Simulation summary

According to PBEsol, Zr2PbC MAX phase has a volume of the conventional unit cell of 145.4 Å³ and a number of atoms in the cell of 8. At the r2SCAN level, Mg2HgZnO4 (Amm2) shows a volume of the conventional unit cell (16 atoms) of 219.3 Å³.